DFT results

| Formula | Symmetry | System | Functional | Result |
|---|---|---|---|---|
| SrMg8Rh4 | I4/mmm | - | DFT (r2SCAN) | avg. Bader charge (Sr) 1.24 e; avg. Bader charge (Mg) 1.36 e; avg. Bader charge (Rh) -3.04 e |
| Mg2HgS3 | Fdd2 | point defect Li_Mg, 16b site (0.0, 0.17, 0.5) | r2SCAN with HSE06 band edges | zero-phonon line for electron capture in charge state 0 2.17 eV; relaxation energy for electron capture in charge state 0 0.74 eV; average vibrational quantum for electron capture by a centre of charge 0 24 meV; lower bound to the Huang-Rhys S factor for electron capture at a centre in charge state 0 31.0; classical CC-diagram barrier to nonradiative electron trapping by a defect of charge 0 0.68 eV; PL band maximum ħω_max for radiative capture of a CBM electron in charge state 0 1.42 eV |
| NbW3 | P42/mmc | - | hybrid DFT (HSE06) | compression modulus 289 GPa |
| La2MnAuN | P4/mmm | - | r2SCAN + SOC | orbital magnetic moment of gold with spins along [110] -0.001 Bohr magnetons |